Calculated properties

Crystal; Space group; System; Theory; Average volume per atom [Å3/atom]
Ca₆Ni₃PdRh₂; Immm, orthorhombic; -; DFT-LDA; 18
ordered Mg₀.₂₅Cd₀.₂₅Hg₀.₅Se; R3m, rhombohedral; R3m configuration, 30% heteroatomic pairs; DFT (PBEsol); 28
Ba₂NaNpO₆; C2/m, monoclinic; -; r2SCAN meta-GGA; 16
BiSSbSe₂; Cm, monoclinic; -; r²SCAN+D3(BJ); 27
Bi₂SbTi₃; Cmcm, orthorhombic; -; MACE-MPA-0 (machine-learned potential); 22
HfSeTe; P3m1, trigonal; at a pressure of 4.5 GPa; rVV10; 26
Ta3VC4; Pm-3m; -; HSE06 hybrid DFT; 11
Ba8Pt2Ag3; C2/m; -; r2SCAN meta-GGA; 45